DFT results

compound, space group, theory, remark, energy relative to the bcc structure [meV/atom]
sodium, "C2/m, No. 12", MS2, doubtful: it includes the strain energy of another functional's geometry, -2.66
hcp Rb, P63/mmc, GGA-PBE, doubtful: it includes the strain energy of another functional's geometry, 4.79